1. rock-salt LiF: DFT (r2SCAN) unit cell volume 65.55 Å³, number of atoms in the cell 8
2. InAlGa2As2Bi2 in Pm, monoclinic: PET-OMat-S+D3(BJ) (machine-learned potential) unit cell volume 229.8 Å³, number of atoms in the cell 8
3. Cu2CaGeSe4 in I-42m, tetragonal: B3PW91 unit cell volume 393.0 Å³, number of atoms in the cell 16, volume per atom 24.56 Å³
4. rhombohedral RbGeI3: r²SCAN+rVV10 unit cell volume (hexagonal axes) 618.8 Å³, number of formula units Z 3
5. MgYCuGa in F-43m, cubic: hybrid DFT (HSE06) unit cell volume 309.4 Å³, number of atoms in the cell 16
6. AlInGa2S4Se2 in P1, triclinic: r²SCAN+D3(BJ) unit cell volume (10 atoms) 234.7 Å³, volume per atom 23.47 Å³
7. Pb3SnO4 in Pm, monoclinic: PBE+D3(BJ) unit cell volume (Z = 1) 151.1 Å³
8. TiSi2O6 in C2: MACE-MPA-0+D3(BJ) (machine-learned potential) unit cell volume 259.2 Å³, number of atoms in the cell 18
9. In4As3P in P-43m: DFT (PBE) unit cell volume 230.3 Å³, number of atoms in the cell 8, volume per atom 28.79 Å³
10. zinc-blende GaN in F-43m, cubic: LAK unit cell volume (Z = 4) 94.46 Å³, volume per atom 11.81 Å³
11. epsilon-Cu3Sn in Pmmn, orthorhombic: r²SCAN+SOC unit cell volume (Z = 2) 112.2 Å³, volume per atom 14.02 Å³
12. SnMoS2Se2 in Pm, monoclinic: PBE+D3(BJ) unit cell volume (6 atoms) 125.9 Å³
13. Pd4Se5S3 in R3: DFT (PBE) unit cell volume (hexagonal axes) 700.0 Å³, number of formula units Z 3, volume per atom 19.44 Å³
14. In2B3N4P in R3m, rhombohedral: r²SCAN+rVV10 unit cell volume (hexagonal axes, 30 atoms) 310.4 Å³
15. MnMoO4 in Cmcm, orthorhombic: DFT (r2SCAN) unit cell volume 331.7 Å³, number of formula units Z 4
16. Ti2Ni2GeSi in P2_1/m, monoclinic: PET-OMat-S (machine-learned potential) unit cell volume 163.0 Å³, number of atoms in the cell 12